vdW-DF2 gives spinel ZnCr2S4 (Fd-3m) a spin moment of chromium of 2.69 Bohr magnetons. r2SCAN predicts that Li2Pb3PuS6 (C2/m) has an occupation n_3p per S atom of 4.7 and a centre of gravity of the occupied S 3p states with respect to the top of the valence band of -2.22 eV. MACE-MPA-0 (machine-learned potential) gives CdSiPBi (I212121) (remark: doubtful: it relaxed to a cell whose proportions differ from the given one's by over 8%) a minimum optical phonon frequency ω_min at the Γ point (imaginary modes negative) of 36.68 cm^-1. r²SCAN+rVV10 predicts that amorphous 60Ta2O5–23La2O3–17Al2O3 (mol%) (remark: a learned potential made the glass) has a minimum thermal conductivity at 300 K (Cahill-Pohl model) of 0.79 W m-1 K-1, a Cahill minimum lattice thermal conductivity κ_min at high temperature of 0.85 W m-1 K-1, a longitudinal speed of sound of 4.32 km s⁻¹ and a shear sound velocity of 2.23 km s⁻¹. r²SCAN+U gives RbCaPuBr6 (P-31c) a net magnetization of 0.56 μB/atom. r²SCAN+rVV10 predicts that cubic YMg(110) grown on tetragonal PbTiO3(100) has a minimum distance across the interface d_min of 2.02 angstrom and an interfacial dipole shift of 0.10 eV. r²SCAN+rVV10 gives Li2GeSe3 (Cc) a ΔH_f of -0.89 eV atom⁻¹. r²SCAN+SOC predicts that holes in Ba2Zn3As2O2 (I4/mmm) (remark: The undoped crystal's own electrons and holes change the coefficient by 10 μV/K or more up to 10¹⁸ per cm³ at 600 K and up to 10¹⁹ at 900 K, and the second set's often at heavier doping and lower temperature too. Those values, of which some even have their sign reversed, hang on the gap, and on giving electrons and holes the same relaxation time. r2SCAN usually makes a gap too narrow. HSE06 gives these bands a gap of 0.96 eV) has an absolute Seebeck coefficient S(T = 300 K) at doping level N = 1e+18 cm⁻³ of 425 μV K⁻¹, an absolute Seebeck coefficient S(T = 300 K) at doping level N = 1e+19 cm⁻³ of 241 μV K⁻¹, an absolute Seebeck coefficient S(T = 300 K) at doping level N = 1e+20 cm⁻³ of 113 μV K⁻¹ and an absolute Seebeck coefficient S(T = 300 K) at doping level N = 1e+21 cm⁻³ of 42 μV K⁻¹. r²SCAN+rVV10 predicts that LiH2PO2 (C2/m) has an abs(C_Q) for H of 0.111 MHz, a maximum hydrogen nuclear quadrupole resonance (NQR) frequency of 0.083 MHz, a V_zz(P) of 0.68 ×10²¹ V/m² and a phosphorus electric field gradient (EFG) asymmetry parameter of 0.23. r²SCAN+D3(BJ)-ATM gives BaMgOS (P63mc) a ΔH_f of -2.47 eV atom⁻¹. r2SCAN gives a Ba-on-Sr substitution (Ba_Sr) in Sr2PdGa10 (I4/mmm) (1 in 4) a lattice parameter a of 4.413 angstrom, a lattice parameter c of 26.99 angstrom, a mean dopant-site bond length (CN = 16) of 3.438 angstrom and a relative variation of the volume per atom of 1.349 %. r²SCAN+rVV10 gives Pnma NdRhO3(100) on P63mc BeO(10-10) an ideal work of separation of 1.47 J/m², a minimum distance across the interface d_min of 1.56 angstrom and an interfacial dipole shift of -0.667 eV.